First-principles data

crystal; symmetry; theory; result
Ga2O3; R3m, #160; SCAN; unit cell volume (hexagonal axes, Z = 3) 152.9 Å³
Na4Br3F; Pm-3m, #221; SCAN+rVV10; "cell volume 183.0 Å³; number of atoms in the cell 8"
MgLaRhSi2; F222, #22; rev-vdW-DF2; "unit cell volume 374.5 Å³; number of atoms in the cell 20"
ordered Sr0.5Ca0.5HfO3; Pmc21, #26; r²SCAN; volume of the unit cell (20 atoms) 263.8 Å³